DFT results

## Pnma GeS (001) with an I4_1md NbP (001) overlayer
r²SCAN+rVV10 results
shortest distance across: 2.36 Å

## Y5Si4 [P2_1/c], (100) slab, outermost layer Si, subsurface Y and Y
DFT (r2SCAN) results
work function: 4.5 eV